## NaDySe2 (space group R-3m), Se vacancy
DD-RSH-CAM results
remark: further charges may be stable; 4f levels left out
(+2/+1) CTL above the VBM: 2.04 eV
(+2/+1) CTL below the CBM: 1.06 eV
(+1/0) CTL above the VBM: 2.71 eV
(+1/0) CTL below the CBM: 0.39 eV

## Sc$_2$TeS$_2$ (space group No. 71)
HSE06+D3 results
formation energy per atom: -1.9 eV per atom